First-principles data

Formula	Symmetry	System	Functional	Remark	Electron band mass [m₀]
SnSi5C6	Pmm2	-	WC	-	0.29
strontium indate (SrIn2O4)	Pnma	-	r2SCAN+rVV10, without spin-orbit coupling, over all directions	-	0.28
KNbS4	C2/c	-	r2SCAN+rVV10	-	0.70
C9H3BCl4F2N2	P-1	at 3 GPa	rVV10	-	2.27
wolframite indium tantalate	P2/c	-1% biaxial strain in the (001) plane	PBEsol	-	1.05
TlInMo2O8	Pnma	-	r2SCAN	-	3.90
CdPb4Se5	I4/mmm	-	HSEsol	-	0.21
PuTiCl6	C2/m	-	r2SCAN+U+rVV10	-	4.50
NaCaTlSi	F-43m	-	EV93	doubtful	0.15
CaBi2TiO6	R3	-	r2SCAN	-	2.40
KInP2S7	C2	-	r2SCAN	-	2.20
InGaAl2P3Sb	Cm	-	TASK	-	0.28
SrAg2CuF6	P21/c	-	r2SCAN	-	13.00
InSH	Pm	+2% uniaxial strain along [001]	HSE06+D3	-	0.31
W2N3Cl3	Pm	-	rev-vdW-DF2	doubtful	1.48
KCdCO3H	P-6m2	-	PBEsol	-	0.34
K3Tl3CdF8	R-3m	-	r2SCAN	-	0.67
C2H6Hg2O6S2	C2/c	at 6 GPa	rVV10	-	0.69
C6H5O7PSSn2	P-1	-	r2SCAN+rVV10	-	3.70
strontium pyroniobate (Sr2Nb2O7)	Cmc21	-1.5% biaxial strain in the (001) plane	r2SCAN	-	1.24
RbPa2Br8	P-1	-	r2SCAN+rVV10	-	2.70
CsLaPdO3	C2/m	-	r2SCAN	-	0.49
CdZn3O4	P-4m2	-	PBEsol	-	0.08
silver gallium selenide (AgGaSe2)	Ibam	-	r2SCAN	-	0.42
SnHgS2	P-3m1	-	TASK	-	0.41
LaMnCrO6	P-31c	-	r2SCAN+U	-	2.60
Ag5Hg4P8Cl5	C2/m	-	r2SCAN	-	0.42
Sc2In4O9	P-3c1	carriers: electrons	HSE06 with spin-orbit coupling where it matters, over all directions	-	0.33
Ba2MgO3	P-3m1	-	SG4	-	0.56
RhI2Cl	C2/m	-	r2SCAN+rVV10	-	1.20
SrGa2Cl8	P2/c	-	r2SCAN+rVV10	-	0.60
GaAl5P5As	P3m1	-3.6% biaxial strain in the (0001) plane	r2SCAN	-	0.32